{"compound": "tetragonal Ba₃Si₄", "space_group": "P4₂/mnm, No. 136", "method": "HSE06 + SOC", "σ/τ (undoped, 300 K) [×10¹⁸ per Ω m s]": 0.0043, "σ/τ (undoped, 600 K) [×10¹⁸ per Ω m s]": 0.28, "σ/τ (undoped, 900 K) [×10¹⁸ per Ω m s]": 1.4}
{"compound": "tetragonal LaB₂C₂", "space_group": "P4/mbm, No. 127", "method": "r2SCAN + SOC", "remark": "The undoped crystal's own electrons and holes change the coefficient by 10 μV/K or more up to 10²¹ per cm³ at 300 K, up to 10²¹ at 600 K and up to 10²¹ at 900 K, and the second set's often at heavier doping and lower temperature too. Those values, of which some even have their sign reversed, hang on the overlap, and on giving electrons and holes the same relaxation time. r2SCAN can close a real gap", "intrinsic a-axis conductivity normalised by the relaxation time τ at 300 K [×10¹⁸ per Ω m s]": 540, "intrinsic a-axis conductivity normalised by the relaxation time τ at 600 K [×10¹⁸ per Ω m s]": 540, "intrinsic a-axis conductivity normalised by the relaxation time τ at 900 K [×10¹⁸ per Ω m s]": 540, "relaxation-time-normalized electrical conductivity of the undoped crystal parallel to the c axis at 300 K [×10¹⁸ per Ω m s]": 260, "relaxation-time-normalized electrical conductivity of the undoped crystal parallel to the c axis at 600 K [×10¹⁸ per Ω m s]": 260, "relaxation-time-normalized electrical conductivity of the undoped crystal parallel to the c axis at 900 K [×10¹⁸ per Ω m s]": 270}
{"compound": "orthorhombic ScNbPt₂Sn₂", "space_group": "Pmn2₁, No. 31", "method": "HSE06 + SOC", "intrinsic a-axis conductivity normalised by the relaxation time τ at 600 K [×10¹⁸ per Ω m s]": 0.0023, "intrinsic a-axis conductivity normalised by the relaxation time τ at 900 K [×10¹⁸ per Ω m s]": 0.069, "intrinsic b-axis conductivity normalised by the relaxation time τ at 600 K [×10¹⁸ per Ω m s]": 0.00036, "intrinsic b-axis conductivity normalised by the relaxation time τ at 900 K [×10¹⁸ per Ω m s]": 0.0094, "relaxation-time-normalized electrical conductivity of the undoped crystal parallel to the c axis at 600 K [×10¹⁸ per Ω m s]": 0.0014, "relaxation-time-normalized electrical conductivity of the undoped crystal parallel to the c axis at 900 K [×10¹⁸ per Ω m s]": 0.044}
{"compound": "monoclinic TmP₅", "space_group": "P2₁/m, No. 11", "method": "r2SCAN + SOC", "remark": "The undoped crystal's own electrons and holes change the coefficient by 10 μV/K or more up to 10¹⁹ per cm³ at 600 K and up to 10²⁰ at 900 K, and the second set's often at heavier doping and lower temperature too. Those values, of which some even have their sign reversed, hang on the gap, and on giving electrons and holes the same relaxation time. r2SCAN usually makes a gap too narrow. In the DFT code and without spin-orbit coupling, HSE06 gives these bands a gap of 0.69 eV", "σ/τ (undoped, best-conducting axis, 300 K) [×10¹⁸ per Ω m s]": 0.0036, "σ/τ (undoped, best-conducting axis, 600 K) [×10¹⁸ per Ω m s]": 0.23, "σ/τ (undoped, best-conducting axis, 900 K) [×10¹⁸ per Ω m s]": 1.2, "second-largest principal value of intrinsic σ/τ at 300 K [×10¹⁸ per Ω m s]": 0.0025, "second-largest principal value of intrinsic σ/τ at 600 K [×10¹⁸ per Ω m s]": 0.15, "second-largest principal value of intrinsic σ/τ at 900 K [×10¹⁸ per Ω m s]": 0.74}
{"compound": "orthorhombic HfCoP", "space_group": "Pnma, No. 62", "method": "r2SCAN + SOC", "remark": "The undoped crystal's own electrons and holes change the coefficient by 10 μV/K or more up to 10²¹ per cm³ at 300 K, up to 10²¹ at 600 K and up to 10²¹ at 900 K, and the second set's often at heavier doping and lower temperature too. Those values, of which some even have their sign reversed, hang on the overlap, and on giving electrons and holes the same relaxation time. r2SCAN can close a real gap. HSE06 gives these bands no gap", "σ/τ (undoped, 300 K) [×10¹⁸ per Ω m s]": 16, "σ/τ (undoped, 600 K) [×10¹⁸ per Ω m s]": 23, "σ/τ (undoped, 900 K) [×10¹⁸ per Ω m s]": 30}
{"compound": "rhombohedral Li₄Pt₃Si", "space_group": "R32, No. 155", "method": "HSE06 + SOC", "σ/τ (undoped, 300 K) [×10¹⁸ per Ω m s]": 200, "σ/τ (undoped, 600 K) [×10¹⁸ per Ω m s]": 200, "σ/τ (undoped, 900 K) [×10¹⁸ per Ω m s]": 200}
{"compound": "AgHg2InS4", "space_group": "Cm", "method": "r2SCAN + SOC", "remark": "The undoped crystal's own electrons and holes change the coefficient by 10 μV/K or more up to 10¹⁹ per cm³ at 300 K, up to 10²⁰ at 600 K and up to 10²⁰ at 900 K, and the second set's often at heavier doping and lower temperature too. Those values, of which some even have their sign reversed, hang on the gap, and on giving electrons and holes the same relaxation time. r2SCAN usually makes a gap too narrow. HSE06 gives these bands a gap of 0.68 eV", "lowest principal conductivity over scattering time at 300 K without doping [×10¹⁸ per Ω m s]": 0.20, "lowest principal conductivity over scattering time at 600 K without doping [×10¹⁸ per Ω m s]": 0.99, "lowest principal conductivity over scattering time at 900 K without doping [×10¹⁸ per Ω m s]": 2.2}
{"compound": "chalcopyrite CuAlTe₂", "method": "r2SCAN + SOC", "intrinsic a-axis conductivity normalised by the relaxation time τ at 900 K [×10¹⁸ per Ω m s]": 0.00063, "relaxation-time-normalized electrical conductivity of the undoped crystal parallel to the c axis at 900 K [×10¹⁸ per Ω m s]": 0.00063}
{"compound": "La3Au3Bi4", "space_group": "I-43d", "method": "HSE06 + SOC", "σ/τ (undoped, 300 K) [×10¹⁸ per Ω m s]": 0.00045, "σ/τ (undoped, 600 K) [×10¹⁸ per Ω m s]": 0.14, "σ/τ (undoped, 900 K) [×10¹⁸ per Ω m s]": 1.1}
{"compound": "orthorhombic Cd₂GeP₄", "space_group": "Pnma, No. 62", "method": "HSE06 + SOC", "intrinsic a-axis conductivity normalised by the relaxation time τ at 600 K [×10¹⁸ per Ω m s]": 4.2e-05, "intrinsic a-axis conductivity normalised by the relaxation time τ at 900 K [×10¹⁸ per Ω m s]": 0.0048, "intrinsic b-axis conductivity normalised by the relaxation time τ at 600 K [×10¹⁸ per Ω m s]": 4.1e-05, "intrinsic b-axis conductivity normalised by the relaxation time τ at 900 K [×10¹⁸ per Ω m s]": 0.0047, "relaxation-time-normalized electrical conductivity of the undoped crystal parallel to the c axis at 600 K [×10¹⁸ per Ω m s]": 2.8e-05, "relaxation-time-normalized electrical conductivity of the undoped crystal parallel to the c axis at 900 K [×10¹⁸ per Ω m s]": 0.0030}
{"compound": "CaCdGe", "space_group": "P-62m", "method": "r2SCAN + SOC", "remark": "The undoped crystal's own electrons and holes change the coefficient by 10 μV/K or more up to 10²⁰ per cm³ at 300 K, up to 10²⁰ at 600 K and up to 10²⁰ at 900 K, and the second set's often at heavier doping and lower temperature too. Those values, of which some even have their sign reversed, hang on the overlap, and on giving electrons and holes the same relaxation time. r2SCAN can close a real gap. HSE06 gives these bands no gap", "σ/τ (undoped, 300 K) [×10¹⁸ per Ω m s]": 17, "σ/τ (undoped, 600 K) [×10¹⁸ per Ω m s]": 20, "σ/τ (undoped, 900 K) [×10¹⁸ per Ω m s]": 26}
{"compound": "TiS5", "space_group": "Cmcm", "method": "r2SCAN + SOC", "remark": "The undoped crystal's own electrons and holes change the coefficient by 10 μV/K or more up to 10¹⁹ per cm³ at 300 K, up to 10¹⁹ at 600 K and up to 10²⁰ at 900 K, and the second set's often at heavier doping and lower temperature too. Those values, of which some even have their sign reversed, hang on the gap, and on giving electrons and holes the same relaxation time. r2SCAN usually makes a gap too narrow. HSE06 gives these bands a gap of 0.06 eV", "intrinsic a-axis conductivity normalised by the relaxation time τ at 300 K [×10¹⁸ per Ω m s]": 6.9, "intrinsic a-axis conductivity normalised by the relaxation time τ at 600 K [×10¹⁸ per Ω m s]": 19, "intrinsic a-axis conductivity normalised by the relaxation time τ at 900 K [×10¹⁸ per Ω m s]": 30, "intrinsic b-axis conductivity normalised by the relaxation time τ at 300 K [×10¹⁸ per Ω m s]": 0.10, "intrinsic b-axis conductivity normalised by the relaxation time τ at 600 K [×10¹⁸ per Ω m s]": 0.13, "intrinsic b-axis conductivity normalised by the relaxation time τ at 900 K [×10¹⁸ per Ω m s]": 0.22}
{"compound": "ZnSnSbAs", "space_group": "R3m", "method": "HSE06 + SOC", "σ/τ (undoped, 300 K) [×10¹⁸ per Ω m s]": 0.014, "σ/τ (undoped, 600 K) [×10¹⁸ per Ω m s]": 0.38, "σ/τ (undoped, 900 K) [×10¹⁸ per Ω m s]": 1.5}
{"compound": "tetragonal Ag₂CdSiO₄", "space_group": "I-4, No. 82", "method": "HSE06 + SOC", "σ/τ (undoped, 600 K) [×10¹⁸ per Ω m s]": 2.5e-05, "σ/τ (undoped, 900 K) [×10¹⁸ per Ω m s]": 0.0025}
{"compound": "orthorhombic Ca₂Pd₂Ge", "space_group": "Fdd2, No. 43", "method": "HSE06 + SOC", "relaxation-time-normalized electrical conductivity of the undoped crystal parallel to the c axis at 300 K [×10¹⁸ per Ω m s]": 15, "relaxation-time-normalized electrical conductivity of the undoped crystal parallel to the c axis at 600 K [×10¹⁸ per Ω m s]": 20, "relaxation-time-normalized electrical conductivity of the undoped crystal parallel to the c axis at 900 K [×10¹⁸ per Ω m s]": 27}
{"compound": "triclinic BaAu₂SnSeS₃", "space_group": "P1, No. 1", "method": "r2SCAN + SOC", "remark": "The undoped crystal's own electrons and holes change the coefficient by 10 μV/K or more up to 10¹⁸ per cm³ at 900 K, and the second set's often at heavier doping and lower temperature too. Those values hang on the gap, and on giving electrons and holes the same relaxation time. r2SCAN usually makes a gap too narrow. HSE06 gives these bands a gap of 1.42 eV", "σ/τ (undoped, best-conducting axis, 600 K) [×10¹⁸ per Ω m s]": 0.00031, "σ/τ (undoped, best-conducting axis, 900 K) [×10¹⁸ per Ω m s]": 0.013, "second-largest principal value of intrinsic σ/τ at 600 K [×10¹⁸ per Ω m s]": 0.00024, "second-largest principal value of intrinsic σ/τ at 900 K [×10¹⁸ per Ω m s]": 0.0097, "lowest principal conductivity over scattering time at 600 K without doping [×10¹⁸ per Ω m s]": 0.00023, "lowest principal conductivity over scattering time at 900 K without doping [×10¹⁸ per Ω m s]": 0.0094}